{"formula": "MgHfSe3", "sg": "P6_322", "xc": "r²SCAN", "cell volume (10 atoms) [Å³]": 231.7}
{"formula": "SrCaAuBi", "sg": "P4/nmm", "xc": "r2SCANh", "volume of the conventional unit cell (Z = 2) [Å³]": 235.3, "volume per atom [Å³]": 29.41}
{"formula": "Na2AgBi", "sg": "Cmcm", "xc": "r²SCAN", "volume of the conventional unit cell [Å³]": 438.7, "number of atoms in the cell": 16}
{"formula": "MgTiGa6", "sg": "Fm-3m", "xc": "r²SCAN", "cell volume [Å³]": 522.2, "number of atoms in the cell": 32}